orthorhombic Hf<sub>3</sub>Cu<sub>2</sub>Zn<sub>9</sub> (Immm) | r2SCAN meta-GGA | perceptual lightness L*: 76 | color coordinate a*: 3 | b* coordinate in CIELAB colour space: 5 | chroma (C*<sub>ab</sub>): 6
LaPdCuGa2 (P4/nmm) | r2SCAN meta-GGA | perceptual lightness L*: 82 | color coordinate a*: 3 | b* coordinate in CIELAB colour space: 10 | chroma (C*<sub>ab</sub>): 10
tetragonal Rh<sub>2</sub>TaAl (I4/mmm) | r2SCAN meta-GGA | perceptual lightness L*: 76 | color coordinate a*: -2 | b* coordinate in CIELAB colour space: -2 | chroma (C*<sub>ab</sub>): 2
UMoC2 (Pnma) | r2SCAN meta-GGA | perceptual lightness L*: 75 | color coordinate a*: 2 | b* coordinate in CIELAB colour space: 1 | chroma (C*<sub>ab</sub>): 2
tetragonal Mn<sub>6</sub>AlGe (P4/mmm) | r2SCAN meta-GGA | perceptual lightness L*: 76 | color coordinate a*: 2 | b* coordinate in CIELAB colour space: 3 | chroma (C*<sub>ab</sub>): 4
CeMgTl (P-62m) | r2SCAN meta-GGA | perceptual lightness L*: 81 | color coordinate a*: -1 | b* coordinate in CIELAB colour space: 4 | chroma (C*<sub>ab</sub>): 4
Nb4CoAs (P4/mcc) | r2SCAN meta-GGA | perceptual lightness L*: 81 | color coordinate a*: 0.00 | b* coordinate in CIELAB colour space: 2 | chroma (C*<sub>ab</sub>): 2
Y2IrSi (P21/m) | r2SCAN meta-GGA | perceptual lightness L*: 73 | color coordinate a*: 4 | b* coordinate in CIELAB colour space: 7 | chroma (C*<sub>ab</sub>): 8
La2MgSb2 (P4/mbm) | r²SCAN+rVV10 | perceptual lightness L*: 72 | color coordinate a*: 3 | b* coordinate in CIELAB colour space: 3 | chroma (C*<sub>ab</sub>): 4
rhombohedral Hf<sub>2</sub>FeCo<sub>3</sub> (R-3m) | r2SCAN meta-GGA | perceptual lightness L*: 81 | color coordinate a*: 0.00 | b* coordinate in CIELAB colour space: 1 | chroma (C*<sub>ab</sub>): 1
cubic LaCu<sub>4</sub>Au (F-43m) | r2SCAN meta-GGA | perceptual lightness L*: 80 | color coordinate a*: -7 | b* coordinate in CIELAB colour space: 3 | chroma (C*<sub>ab</sub>): 8
SrLa2YIr (P4/mmm) | r2SCAN meta-GGA | perceptual lightness L*: 77 | color coordinate a*: -5 | b* coordinate in CIELAB colour space: 3 | chroma (C*<sub>ab</sub>): 6